Computed values

When orthorhombic RbNaMo3O10 in Pnma is calculated with HSE, the calculated VBM–CBM gap is 4.30 eV.

When orthorhombic Nb3VSn2 in Amm2 (at the lattice parameters of HfNb3Sn2) is calculated with GGA-PBEsol, the calculated VBM–CBM gap is 0.00 eV.

When Y4Mo2Si3C3 in C2/c is calculated with HSE, the calculated VBM–CBM gap is 0.00 eV.

We ran r²SCAN on tetragonal HfFe2Pd5 in I4/mmm and found that its calculated VBM–CBM gap is 0.00 eV.

We ran HISS on Sc4C2SbP in P-6m2 and found that its calculated VBM–CBM gap is 0.00 eV.

We ran HSE on Cs2TaI4Br2 in C2/m and found that its calculated VBM–CBM gap is 1.34 eV.

We ran HSE on Ba2Fe(HP2O7)(P2O7) in P1 and found that its calculated VBM–CBM gap is 4.02 eV.

We ran HSE on monoclinic RbAgScCl6 in C2 and found that its calculated VBM–CBM gap is 1.48 eV.

We ran WC on rhombohedral CaSnCl6 in R-3 (at the lattice parameters of CaTiCl6) and found that its calculated VBM–CBM gap is 2.88 eV.

When tetragonal CaCeN2 in I41/amd is calculated with HSE, the calculated VBM–CBM gap is 2.08 eV.

We ran MS-B86bl on hexagonal Sc3RhCu2Al3 in P-62m and found that its calculated VBM–CBM gap is 0.00 eV.

When NbSiC in P4/nmm is calculated with WC, the calculated VBM–CBM gap is 0.00 eV.

We ran HSE on SmYGeBr2 in P3m1 (remark: 4f levels left out) and found that its calculated VBM–CBM gap is 0.45 eV.

When Magnéli phase V5O9 in P-1 is calculated with B3LYP, the calculated VBM–CBM gap is 1.77 eV. Experimentally, it has a band gap of 0.2 eV.

When Sr2NiPdSe4 in C2/m is calculated with GW (G0W0@r²SCAN), the calculated VBM–CBM gap is 0.47 eV.

We ran r²SCAN+D3(BJ)-ATM+SOC on monoclinic CdHg4Se3Te2 in Cm and found that its calculated VBM–CBM gap is 0.00 eV.

We ran rVV10 on triclinic C4H5N3O2 in P1 (P = 4 GPa) (remark: doubtful: it relaxed to a cell whose proportions differ from the given one's by over 8%) and found that its calculated VBM–CBM gap is 1.52 eV.

We ran HSE on monoclinic CoPt3 in C2/m and found that its calculated VBM–CBM gap is 0.00 eV.

We ran r²SCANh on cubic rubidium hexafluorotantalate in Fm-3m (under uniaxial strain of +2% in the [111] direction) and found that its calculated VBM–CBM gap is 8.29 eV.

When tetragonal Ba2WMoO8 in I-4 is calculated with HSE, the calculated VBM–CBM gap is 5.69 eV.

When ZnNiSiO4 in Cmcm is calculated with HSE, the calculated VBM–CBM gap is 4.53 eV.

We ran HSE on Na2GeBr4 in Pbam and found that its calculated VBM–CBM gap is 3.44 eV.

We ran r²SCAN on monoclinic Sr5As3 in C2/m and found that its calculated VBM–CBM gap is 0.00 eV.

We ran r²SCAN on tetragonal Mg2LaZn2 in I4/mmm (under biaxial strain of -3% in the (110) plane, other dimensions fixed) and found that its calculated VBM–CBM gap is 0.00 eV.

When tetragonal Ru4CuAl5 in P4/mmm is calculated with TASK, the calculated VBM–CBM gap is 0.00 eV.

When cubic calcium hexafluorosilicate in Fm-3m is calculated with HSE, the calculated VBM–CBM gap is 9.67 eV.

We ran DD-r²SCANH with spin-orbit coupling on Ba3ZnB5O10(PO4) in Pmn21 and found that its calculated VBM–CBM gap is 8.76 eV.

When rhombohedral Mn2SbBi in R-3m (at the lattice parameters of Sc2SbBi) is calculated with HSE, the calculated VBM–CBM gap is 0.00 eV.

When monoclinic C17H13N in C2/c is calculated with HSE, the calculated VBM–CBM gap is 4.07 eV.

We ran HISS+SOC on tetragonal TaPd2Al in P4/mmm and found that its calculated VBM–CBM gap is 0.00 eV.

We ran r²SCAN on tetragonal ZrFe2Si2 in I4/mmm and found that its calculated VBM–CBM gap is 0.00 eV.

When orthorhombic NbIrGe in Pnma is calculated with HSE, the calculated VBM–CBM gap is 0.00 eV.